formula & space group & method & result \\
\hline
Al$_{2}$SiS & No. 122 & r2SCAN meta-GGA & electric field gradient (EFG) V$_{zz}$ at aluminum nuclei -5.17 ×10²¹ V/m²; EFG asymmetry parameter η at the Al site 0.46; magnitude of the Al quadrupole coupling constant 18.3 MHz; highest pure quadrupole resonance frequency of aluminum 5.30 MHz; electric field gradient (EFG) V$_{zz}$ at silicon nuclei -0.23 ×10²¹ V/m²; EFG asymmetry parameter η at the Si site 0.00 \\
Li$_{3}$AuHg$_{2}$In$_{3}$ & No. 189 & r2SCAN meta-GGA & electric field gradient (EFG) V$_{zz}$ at lithium nuclei 0.02 ×10²¹ V/m²; electric field gradient (EFG) V$_{zz}$ at indium nuclei 5.73 ×10²¹ V/m²; EFG asymmetry parameter η at the In site 0.67; magnitude of the In quadrupole coupling constant 107 MHz; highest pure quadrupole resonance frequency of indium 17.2 MHz \\
Ra2PuN3 & Cmcm, No. 63 & r2SCAN meta-GGA & electric field gradient (EFG) V$_{zz}$ at radium nuclei 25.6 ×10²¹ V/m²; EFG asymmetry parameter η at the Ra site 0.97 \\
Si$_{2}$Te & No. 63 & r2SCAN+rVV10 & electric field gradient (EFG) V$_{zz}$ at tellurium nuclei -65.7 ×10²¹ V/m²; EFG asymmetry parameter η at the Te site 0.36 \\